[HSE] Ca₂Cs₃F₉Rb (P3̄m1, trigonal): calculated energy gap for one spin direction = 8.83 eV
[HSE] O₅Pu₂Te₂Ti₂ (I4/mmm, tetragonal): calculated energy gap for one spin direction = 0.40 eV